formula & system & method & remark & result \\
\hline
Si$_3$N$_4$ glass & Br in an interstitial position, site-to-site average & HSE06 & this method missed its lab check in oxides; a learned potential made the glass; only 2 of 6 sites gave a value & E$_t$ − E$_V$, vertical transition -1 → 0 0.44 eV; vertical (Franck–Condon) -1 → 0 transition level below the CBM 3.74 eV \\
amorphous Y2O3 & interstitial Cl, mean over sites & HSE06 & this method missed its lab check; a learned potential made the glass; only 1 of 6 sites gave a value & E$_t$ − E$_V$, vertical transition +1 → 0 4.82 eV; vertical (Franck–Condon) +1 → 0 transition level below the CBM 0.33 eV \\